Computed values

formula & space group & theory & result \\
\hline
Pb2PtI6 & C2/m & r²SCAN+rVV10 & volume of the unit cell (Z = 2) 674.1 Å³ \\
trigonal HfTiSe₂Te₂ & P3m1, #156 & rVV10 & unit-cell volume 162.5 Å³; number of formula units Z 1 \\